Computed values

| Formula | Symmetry | System | Method | Acceptor ionization energy ΔE_A from the valence band edge [eV] | Ionisation energy of the defect's deepest level with respect to the closer band edge [eV] |
|---|---|---|---|---|---|
| CdBe2Se3 | Cmc2_1 | Li_Be | r2SCAN, against HSE06's band edges | 0.37 | 0.37 |